Simulation summary

## Al1 O3 Sb1 (R-3)
r2SCAN+rVV10 shifted to the HSE06 gap results
refractive index perpendicular to the c axis at 589 nm: 2.00
n (E ∥ c, λ = 589 nm): 1.88